We ran r²SCAN on the 99Ru Mössbauer resonance in ZnRuSbO6 in P42nm and found that its Ru isomer shift relative to Ru metal is 0.02 mm/s, its quadrupole coupling eQV_zz at the Ru site is 0.19 mm/s, its zz component of the Ru electric-field-gradient tensor in its principal axis system is 2.40 ×10²¹ V/m² and its asymmetry parameter η of the Ru EFG tensor is 0.35.
We ran r²SCAN on the 99Ru Mössbauer resonance in Y5RuSn2 in Pnma and found that its Ru isomer shift relative to Ru metal is 0.33 mm/s, its quadrupole coupling eQV_zz at the Ru site is -0.76 mm/s, its zz component of the Ru electric-field-gradient tensor in its principal axis system is -9.80 ×10²¹ V/m² and its asymmetry parameter η of the Ru EFG tensor is 0.71.